| Compound | Symmetry | Theory | Remark | Result |
|---|---|---|---|---|
| MgFeF6 | R-3 | AM05 | doubtful | volume of the conventional unit cell (hexagonal axes, Z = 3) 277.8 Å³; volume per atom 11.58 Å³ |
| Ba2Se3 | P-1 | PBEsol | - | volume of the conventional unit cell 163.6 Å³; number of formula units Z 1 |
| PoTe2 | P-3m1 | r2SCAN+rVV10 | - | volume of the conventional unit cell (3 atoms) 106.2 Å³ |
| Pt5C2O2Cl10 | P1 | r2SCAN+D4 | - | volume of the conventional unit cell 440.0 Å³; number of formula units Z 1; volume per atom 23.16 Å³ |
| Ga5N2As3 | R3m | PBEsol | - | volume of the conventional unit cell (hexagonal axes) 536.6 Å³; number of atoms in the cell 30 |
| CsLiS | P63/mmc | r2SCAN | - | volume of the conventional unit cell (6 atoms) 167.7 Å³ |
| LiScRhSb | F-43m | PBEsol | - | volume of the conventional unit cell 257.1 Å³; number of formula units Z 4; volume per atom 16.07 Å³ |
| Mg6NPSb2 | Fm-3m | HSE06 | - | volume of the conventional unit cell (Z = 4) 770.2 Å³ |
| LiBeAs | P6_3/mmc | r2SCAN+D3(BJ) | - | volume of the conventional unit cell 91.39 Å³; number of formula units Z 2 |
| rutile hafnium dioxide | P4_2/mnm | LDA | - | volume of the conventional unit cell 73.02 Å³; number of formula units Z 2 |
| Y2Co2GeSiC | Cm | r2SCAN | - | volume of the conventional unit cell 219.1 Å³; number of formula units Z 2 |
| RuPSe | P2_1/c | rev-vdW-DF2 | - | volume of the conventional unit cell (12 atoms) 200.9 Å³ |
| Cd3ZnSeTe3 | R3m | Stillinger-Weber (force field) | - | volume of the conventional unit cell (hexagonal axes, 24 atoms) 741.2 Å³; volume per atom 30.89 Å³ |
| Ti2Co | I4/mcm | PET-MAD-S 1.6 (machine-learned potential) | - | volume of the conventional unit cell 174.4 Å³; number of formula units Z 4; volume per atom 14.53 Å³ |
| La3YMg | C2/m | r2SCAN | - | volume of the conventional unit cell (20 atoms) 689.8 Å³ |
| Sc4GaN5 | R-3m | LDA | - | volume of the conventional unit cell (hexagonal axes) 316.5 Å³; number of formula units Z 3 |
| Ba6Sb3O2 | I4/mmm | r2SCAN+rVV10 | - | volume of the conventional unit cell (22 atoms) 777.5 Å³ |
| Hg3S2Se | P6_3mc | r2SCAN+D3(BJ)-ATM | - | volume of the conventional unit cell (Z = 2) 322.5 Å³; volume per atom 26.87 Å³ |
| Sc2Co5InB2 | P4/mbm | r2SCAN | - | volume of the conventional unit cell 236.2 Å³; number of atoms in the cell 20 |
| PbInNbS2 | Amm2 | r2SCAN | - | volume of the conventional unit cell (20 atoms) 459.8 Å³; volume per atom 22.99 Å³ |
| In2GaP3 | I-4m2 | r2SCAN+rVV10 | - | volume of the conventional unit cell 283.1 Å³; number of formula units Z 2 |
| YCu4Sn | F-43m | r2SCAN | - | volume of the conventional unit cell (Z = 4) 376.6 Å³ |
| NaScCu2Cl6 | R-3 | AM05 | - | volume of the conventional unit cell (hexagonal axes, 30 atoms) 676.4 Å³ |
| Cs4Ge(P2Se6)2 | Pca2_1 | r2SCAN | - | volume of the conventional unit cell 2856 Å³; number of formula units Z 4; volume per atom 34.00 Å³ |
| Sn3TeO4Br2 | Amm2 | MACE-MPA-0 (machine-learned potential) | doubtful: it relaxed to a cell whose proportions differ from the given one's by over 8% | volume of the conventional unit cell 426.1 Å³; number of atoms in the cell 20 |
| Cs4IO(IO3)3 | P1 | r2SCAN+rVV10 | - | volume of the conventional unit cell 392.6 Å³; number of atoms in the cell 18; volume per atom 21.81 Å³ |
| Tl5SbO4 | P2/m | optB86b-vdW | - | volume of the conventional unit cell (Z = 1) 205.9 Å³ |
| Ca2(C2O4)Cl2·2H2O | C2/m | r2SCAN | - | volume of the conventional unit cell 376.6 Å³; number of atoms in the cell 32; volume per atom 11.77 Å³ |
| Sc2Zr3S9 | C2/m | r2SCAN | - | volume of the conventional unit cell (Z = 4) 1293 Å³ |
| CaC2-type lutetium dicarbide | - | LAK | - | volume of the conventional unit cell 78.60 Å³; number of atoms in the cell 6; volume per atom 13.10 Å³ |
| NiPt2Se6 | R-3 | rVV10 | - | volume of the conventional unit cell (hexagonal axes) 562.6 Å³; number of formula units Z 3 |
| Ta3SiC | Cmcm | r2SCAN | - | volume of the conventional unit cell 283.0 Å³; number of formula units Z 4 |